Computed values

ordered Hf$_{0.5}$Ti$_{0.5}$CuGe$_{2}$ (space group P4mm, #99) / r2SCAN meta-GGA / small-sphere absorption in water over the 400–700 nm range: 12 μm²/μm³ / small-sphere absorption in water over the 700–1350 nm range: 4.2 μm²/μm³
intermetallic Ca$_{2}$Zn$_{6}$In (space group P$\bar{3}$m1, #164) / r2SCAN meta-GGA / small-sphere absorption in water over the 400–700 nm range: 16 μm²/μm³ / small-sphere absorption in water over the 700–1350 nm range: 2.5 μm²/μm³
intermetallic Ti$_{3}$Rh$_{5}$Pd (space group P6$_{3}$/mcm, #193) / r2SCAN meta-GGA / small-sphere absorption in water over the 400–700 nm range: 6.9 μm²/μm³ / small-sphere absorption in water over the 700–1350 nm range: 2.7 μm²/μm³
palladium silicide Pd$_{5}$Si (space group Cm, #8) / r2SCAN meta-GGA / small-sphere absorption in water over the 400–700 nm range: 20 μm²/μm³ / small-sphere absorption in water over the 700–1350 nm range: 4.8 μm²/μm³
manganese nickel germanide MnNiGe (space group P$\bar{6}$2m, #189) / r2SCAN meta-GGA / small-sphere absorption in water over the 400–700 nm range: 15 μm²/μm³ / small-sphere absorption in water over the 700–1350 nm range: 5.4 μm²/μm³
intermetallic Ti$_{3}$Cu$_{2}$Ga$_{4}$ (space group C2/m, #12) / r2SCAN meta-GGA / small-sphere absorption in water over the 400–700 nm range: 13 μm²/μm³ / small-sphere absorption in water over the 700–1350 nm range: 5.4 μm²/μm³
intermetallic Sc$_{5}$NiIn$_{4}$ (space group P4/mmm, #123) / r2SCAN meta-GGA / small-sphere absorption in water over the 400–700 nm range: 15 μm²/μm³ / small-sphere absorption in water over the 700–1350 nm range: 7.8 μm²/μm³
intermetallic W$_{2}$Rh$_{3}$Ir$_{3}$ (space group Amm2, #38) / r2SCAN meta-GGA / small-sphere absorption in water over the 400–700 nm range: 5.7 μm²/μm³ / small-sphere absorption in water over the 700–1350 nm range: 3.1 μm²/μm³
zirconium indium nitride Zr$_{6}$In$_{2}$N (space group Fm$\bar{3}$m, #225) / r2SCAN meta-GGA / small-sphere absorption in water over the 400–700 nm range: 13 μm²/μm³ / small-sphere absorption in water over the 700–1350 nm range: 6.7 μm²/μm³
intermetallic MgZn$_{17}$In (space group R3m, #160) / r2SCAN meta-GGA / small-sphere absorption in water over the 400–700 nm range: 5.5 μm²/μm³ / small-sphere absorption in water over the 700–1350 nm range: 1.4 μm²/μm³
intermetallic Fe$_{3}$Co (space group Pmma, #51) / r2SCAN meta-GGA / small-sphere absorption in water over the 400–700 nm range: 14 μm²/μm³ / small-sphere absorption in water over the 700–1350 nm range: 5.7 μm²/μm³
In$_{4}$As$_{3}$Se (space group I$\bar{4}$2m, #121) / r²SCAN+rVV10 / small-sphere absorption in water over the 400–700 nm range: 4.4 μm²/μm³ / small-sphere absorption in water over the 700–1350 nm range: 15 μm²/μm³
yttrium nickel germanide Y$_{2}$NiGe$_{4}$ (space group Amm2, #38) / r2SCAN meta-GGA / small-sphere absorption in water over the 400–700 nm range: 14 μm²/μm³ / small-sphere absorption in water over the 700–1350 nm range: 6.3 μm²/μm³
scandium gold tin oxide Sc$_{4}$AuSnO (space group Cmcm, #63) / r2SCAN meta-GGA / small-sphere absorption in water over the 400–700 nm range: 19 μm²/μm³ / small-sphere absorption in water over the 700–1350 nm range: 6.0 μm²/μm³
AlSbSe$_{4}$ (space group C2/m, #12) / r²SCAN+rVV10 / small-sphere absorption in water over the 400–700 nm range: 5.2 μm²/μm³ / small-sphere absorption in water over the 700–1350 nm range: 3.4 μm²/μm³
titanium tungsten boride Ti$_{2}$WB$_{6}$ (space group P6/mmm, #191) / r2SCAN meta-GGA / small-sphere absorption in water over the 400–700 nm range: 19 μm²/μm³ / small-sphere absorption in water over the 700–1350 nm range: 4.5 μm²/μm³
intermetallic LaPd$_{4}$Zn$_{2}$Al (space group R$\bar{3}$m, #166) / r2SCAN meta-GGA / small-sphere absorption in water over the 400–700 nm range: 27 μm²/μm³ / small-sphere absorption in water over the 700–1350 nm range: 3.6 μm²/μm³
barium nickel rhenium oxide Ba$_{2}$NiReO$_{6}$ (space group Fm$\bar{3}$m, #225) / r²SCAN+U / small-sphere absorption in water over the 400–700 nm range: 1.0 μm²/μm³ / small-sphere absorption in water over the 700–1350 nm range: 0.21 μm²/μm³
intermetallic BaRh (space group Cmcm, #63) / r2SCAN meta-GGA / small-sphere absorption in water over the 400–700 nm range: 13 μm²/μm³ / small-sphere absorption in water over the 700–1350 nm range: 4.3 μm²/μm³
BaFeAsO (space group P4/nmm, #129) / r2SCAN meta-GGA / small-sphere absorption in water over the 400–700 nm range: 14 μm²/μm³ / small-sphere absorption in water over the 700–1350 nm range: 8.3 μm²/μm³
copper antimonide Cu$_{8}$Sb (space group I4/mmm, #139) / r2SCAN meta-GGA / small-sphere absorption in water over the 400–700 nm range: 22 μm²/μm³ / small-sphere absorption in water over the 700–1350 nm range: 2.4 μm²/μm³
intermetallic La$_{5}$RhAg$_{4}$ (space group P4/mmm, #123) / r2SCAN meta-GGA / small-sphere absorption in water over the 400–700 nm range: 22 μm²/μm³ / small-sphere absorption in water over the 700–1350 nm range: 8.4 μm²/μm³
ScGa2 (space group I41/amd) / r2SCAN meta-GGA / small-sphere absorption in water over the 400–700 nm range: 12 μm²/μm³ / small-sphere absorption in water over the 700–1350 nm range: 4.6 μm²/μm³
intermetallic CaAcZnGa (space group F$\bar{4}$3m, #216) / r2SCAN meta-GGA / small-sphere absorption in water over the 400–700 nm range: 14 μm²/μm³ / small-sphere absorption in water over the 700–1350 nm range: 5.6 μm²/μm³
intermetallic LaScNi$_{2}$ (space group R$\bar{3}$m, #166) / r2SCAN meta-GGA / small-sphere absorption in water over the 400–700 nm range: 18 μm²/μm³ / small-sphere absorption in water over the 700–1350 nm range: 4.9 μm²/μm³
bismuth niobium sulfide Bi$_{2}$Nb$_{3}$S$_{6}$ (space group P6$_{3}$/mcm, #193) / r2SCAN meta-GGA / small-sphere absorption in water over the 400–700 nm range: 10 μm²/μm³ / small-sphere absorption in water over the 700–1350 nm range: 3.8 μm²/μm³
intermetallic ScAg$_{8}$Zn$_{4}$ (space group I4/mmm, #139) / r2SCAN meta-GGA / small-sphere absorption in water over the 400–700 nm range: 21 μm²/μm³ / small-sphere absorption in water over the 700–1350 nm range: 3.0 μm²/μm³
intermetallic Ho$_{3}$Ir (space group Pnma, #62) / r2SCAN meta-GGA / small-sphere absorption in water over the 400–700 nm range: 17 μm²/μm³ / small-sphere absorption in water over the 700–1350 nm range: 6.3 μm²/μm³
intermetallic Ti$_{4}$Rh$_{3}$ (space group R$\bar{3}$, #148) / r2SCAN meta-GGA / small-sphere absorption in water over the 400–700 nm range: 15 μm²/μm³ / small-sphere absorption in water over the 700–1350 nm range: 3.6 μm²/μm³
FeB-type thorium monosilicide / r2SCAN meta-GGA / small-sphere absorption in water over the 400–700 nm range: 15 μm²/μm³ / small-sphere absorption in water over the 700–1350 nm range: 4.2 μm²/μm³
strontium nickel palladium antimonide Sr$_{2}$NiPd$_{3}$Sb$_{4}$ (space group P$\bar{4}$m2, #115) / r2SCAN meta-GGA / small-sphere absorption in water over the 400–700 nm range: 28 μm²/μm³ / small-sphere absorption in water over the 700–1350 nm range: 7.2 μm²/μm³
intermetallic CoIn (space group P6/mmm, #191) / r2SCAN meta-GGA / small-sphere absorption in water over the 400–700 nm range: 20 μm²/μm³ / small-sphere absorption in water over the 700–1350 nm range: 4.8 μm²/μm³